| Formula | Symmetry | System | Theory | Result |
|---|---|---|---|---|
| Al2Mo3O12 | Pbcn, no. 60 | point defect Mo_Al | r²SCAN with HSE06 band edges | unpaired electrons (charge +3) 0.00; unpaired electrons (charge +2) 1; unpaired electrons (charge +1) 2; unpaired electrons (charge 0) 3; unpaired electrons (charge -1) 2; unpaired electrons (charge -2) 1 |
| TiGeO4 | P21/c, no. 14 | point defect V_Ti | r²SCAN with HSE06 band edges | unpaired electrons (charge -3) 1; unpaired electrons (charge -4) 0.00 |